With DFT (r2SCAN), we obtain for orthorhombic Li3La2V4O12 (space group No. 65) an E_f of -2.86 eV per atom.